DFT-LDA run on KNaTlPO4 (I-4) (remark: doubtful: it includes the strain energy of another functional's geometry) finished: enthalpy of formation = -2.12 eV atom⁻¹
r²SCAN+rVV10 with HSE06 band edges run on cubic MgAl₂O₄(100)/tetragonal Sr₃Ti₂O₇(001) heterostructure finished: band offset VBM(MgAl₂O₄) − VBM(Sr₃Ti₂O₇) = -1.66 eV, band offset CBM(MgAl₂O₄) − CBM(Sr₃Ti₂O₇) = 2.16 eV
r2SCAN meta-GGA run on CuGaPdSr (R3m) finished: avg. Bader charge (Sr) = 1.38 e, avg. Bader charge (Pd) = -1.03 e, avg. Bader charge (Cu) = -0.36 e, avg. Bader charge (Ga) = 0.01 e
r²SCAN+rVV10 run on As₂F₁₂Zn (P1̄) finished: volume = 11.7 Å³ per atom
r2SCAN meta-GGA run on CoRhTa₂ (P4/mmm) finished: imaginary part of the interband dielectric function at 3 eV = 18, imaginary part of the interband dielectric function at 5 eV = 14
r2SCAN meta-GGA run on MnTa4Se8 (F-43m) finished: density-of-states mass of conduction electrons = 3.1 mₑ, N_C (300 K) = 1.4e+20 cm^-3, energy separation to the next conduction band of the same spin = 0.00 eV, hole mass = 3.6 mₑ, hole density-of-states effective mass = 8.8 mₑ, effective density of states at the valence band edge at 300 K = 6.6e+20 cm^-3
r2SCAN meta-GGA run on C₂La₆NO₃ (C2/m) finished: imaginary part of the interband dielectric function at 3 eV = 2.9, imaginary part of the interband dielectric function at 5 eV = 3.8
r2SCAN meta-GGA run on Cs₂F₆LaRb (P2₁/c) finished: rigidity modulus = 9.2 GPa, modulus of elasticity = 24.8 GPa, negative ratio of transverse to axial strain = 0.35, crystal density = 4.18 g cm⁻³, bulk modulus = 28.3 GPa, universal anisotropy factor A_U = 0.48
r2SCAN meta-GGA run on Ge₂O₇Sr₃ (I4/mmm) finished: rigidity modulus = 95.7 GPa, modulus of elasticity = 237 GPa, negative ratio of transverse to axial strain = 0.24, crystal density = 5.93 g cm⁻³, bulk modulus = 152 GPa, universal anisotropy factor A_U = 0.11
HISS+SOC run on MgAu2Al (Cm) finished: density of states within about 0.2 eV of the Fermi energy = 0.187 states/eV per atom, average Fermi velocity = 12.06 10⁵ m/s
r2SCAN meta-GGA run on As₉CaCo₅FeNa₂Ti₃W₃ (P31m) finished: K_0 = 102 GPa
r²SCAN+rVV10 with HSE06 band edges run on Cl₄ErH₂Pr (P6̄m2), vacant Pr site, atomic chemical potentials pinned by the products of host decomposition (remark: further charges may be stable) finished: formation energy (E_F = E_g/2) = 4.96 eV
optB86b-vdW run on N₃Y₄ (R3̄m) finished: enthalpy of formation = -1.66 eV atom⁻¹
r²SCAN+rVV10 run on I4/m Ti5Te4(110) on I-42d CdSnAs2(110) (remark: this method failed a lab check: work of separation) finished: interfacial work of separation = 0.88 J/m²
r2SCAN meta-GGA run on Hf2Cr4Al3C3 (C2/c) finished: rigidity modulus = 133 GPa, modulus of elasticity = 309 GPa, negative ratio of transverse to axial strain = 0.16, crystal density = 7.53 g cm⁻³, bulk modulus = 151 GPa, universal anisotropy factor A_U = 0.02
r2SCAN meta-GGA run on NbGe2 (P6222) finished: product of resistivity and electron mean free path along the least favourable axis = 18.1 ×10⁻¹⁶ Ω m²